Within r2SCAN+D4, Ag₂Cu₅ intermetallic in R-3m is found to have a volume of the conventional unit cell (hexagonal axes, 21 atoms) of 275.4 Å³ and a volume per atom of 13.11 Å³. LaIr₂Si₂ (lanthanum iridium silicide) in I4/mmm was studied in r²SCAN, where its volume of the conventional unit cell equals 176.6 Å³, its number of atoms in the cell equals 10 and its volume per atom equals 17.66 Å³. Cr₄TiSe₈ (chromium titanium selenide) in P-3m1 was studied in GGA-PBEsol, where its volume of the conventional unit cell (13 atoms) equals 245.3 Å³. Y₂ScIn₃ intermetallic in P4/mmm was studied in GGA-PBE, where its volume of the conventional unit cell equals 151.9 Å³, its number of atoms in the cell equals 6 and its volume per atom equals 25.32 Å³. Sc2GaP3 in P-6m2 was studied in r²SCAN, where its volume of the conventional unit cell (6 atoms) equals 111.2 Å³. Within PET-OMat-S (machine-learned potential), RhAl intermetallic in P6₃/mmc is found to have a volume of the conventional unit cell (4 atoms) of 56.88 Å³. ordered Cr₃Sn₀.₅Si₀.₅ in P-3 was studied in GGA-PBEsol, where its volume of the conventional unit cell equals 293.0 Å³ and its number of atoms in the cell equals 24. Al₂CTe in I-42d was studied in HSE, where its volume of the conventional unit cell (16 atoms) equals 296.3 Å³.